DFT results

| formula | symmetry | theory | remark | result |
|---|---|---|---|---|
| MgCoGa | Imma | r2SCAN | - | C44 81.2 GPa; C55 77.8 GPa; C66 49.8 GPa |
| triclinic Ag2ZrSe3 | P1 | r2SCAN | - | C45 1.8 GPa; C46 -1.6 GPa; C56 1.8 GPa |
| tetragonal Zr9S2 | I41/amd | r2SCAN | - | C11 171 GPa; C12 74.4 GPa; C13 82.1 GPa; C33 185 GPa; C44 60.7 GPa; C66 54.8 GPa |
| AlTa3N4 | Pm-3m | r2SCAN | elastically unstable | C11 606 GPa; C12 167 GPa; C44 -6.0 GPa |
| trigonal Mn2Ga2Si | P-3m1 | r2SCAN | - | C11 195 GPa; C12 108 GPa; C13 42.7 GPa; C33 241 GPa; C44 58.2 GPa; C14 -22.6 GPa |
| rhombohedral ZnNi2SbO6 | R3 | r²SCAN+U | - | C11 308 GPa; C12 148 GPa; C13 117 GPa; C33 257 GPa; C44 54.1 GPa; C14 13.4 GPa |
| orthorhombic Ba4InSbO8 | Cmmm | r2SCAN | - | C44 40.9 GPa; C55 64.1 GPa; C66 43.5 GPa |
| orthorhombic MgZnSe2 | Pmn21 | r²SCAN+rVV10 | - | C11 88.8 GPa; C12 46.1 GPa; C13 37.1 GPa; C22 90.6 GPa; C23 40.3 GPa; C33 97.6 GPa |
| monoclinic Sc2Mn4Al3C3 | C2/c | r2SCAN | - | C44 111 GPa; C55 111 GPa; C66 121 GPa; C15 1.2 GPa; C25 -1.6 GPa; C35 -2.2 GPa |
| orthorhombic Ba4InO2 | Ima2 | r²SCAN+rVV10 | - | C44 19.9 GPa; C55 2.5 GPa; C66 7.5 GPa |
| monoclinic CuPd2O5 | C2/c | r2SCAN | - | C44 37.0 GPa; C55 82.3 GPa; C66 103 GPa; C15 -14.2 GPa; C25 -19.0 GPa; C35 -29.8 GPa |
| rhombohedral Sn3W(PO4)6 | R3 | r2SCAN | - | C11 121 GPa; C12 16.4 GPa; C13 41.7 GPa; C33 78.9 GPa; C44 43.0 GPa; C14 -7.3 GPa |
| triclinic Cd(H2PO3)2·H2O | P-1 | r²SCAN+rVV10 | - | C24 2.3 GPa; C25 -1.2 GPa; C26 4.7 GPa; C34 -11.2 GPa; C35 -2.3 GPa; C36 0.7 GPa |
| tetragonal LaAgAl2Si | I4mm | r2SCAN | - | C11 122 GPa; C12 73.2 GPa; C13 64.6 GPa; C33 146 GPa; C44 67.0 GPa; C66 41.1 GPa |
| orthorhombic Rh5Zn6 | Immm | r2SCAN | - | C11 270 GPa; C12 139 GPa; C13 96.4 GPa; C22 217 GPa; C23 130 GPa; C33 255 GPa |
| monoclinic thallium(I) metaphosphate (TlPO3) | P21/c | r2SCAN | - | C46 8.7 GPa |
| monoclinic Ge4SiS6 | Cc | r²SCAN+rVV10 | - | C11 25.2 GPa; C12 8.4 GPa; C13 11.1 GPa; C22 48.1 GPa; C23 17.0 GPa; C33 37.9 GPa |
| orthorhombic SmRhBi | Pnma | r2SCAN | - | C44 34.3 GPa; C55 39.4 GPa; C66 31.6 GPa |
| C6H6AgNO4 | P21/c | r²SCAN+rVV10 | - | C11 26.8 GPa; C12 17.0 GPa; C13 18.9 GPa; C22 73.8 GPa; C23 34.9 GPa; C33 42.2 GPa |
| tetragonal YAgAuSi2 | I-4m2 | r2SCAN | - | C11 185 GPa; C12 69.0 GPa; C13 89.9 GPa; C33 200 GPa; C44 70.4 GPa; C66 44.8 GPa |
| tetragonal MnPt3 | I4/mmm | r2SCAN | - | C11 307 GPa; C12 183 GPa; C13 179 GPa; C33 314 GPa; C44 111 GPa; C66 107 GPa |
| orthorhombic ZnAlON | Pca21 | r2SCAN | - | C44 55.8 GPa; C55 61.4 GPa; C66 64.6 GPa |
| orthorhombic Mg2WO5 | Cmcm | r2SCAN | - | C11 333 GPa; C12 98.5 GPa; C13 116 GPa; C22 187 GPa; C23 40.6 GPa; C33 246 GPa |
| La3NTeSe | P21/m | r²SCAN+rVV10 | - | C46 3.0 GPa |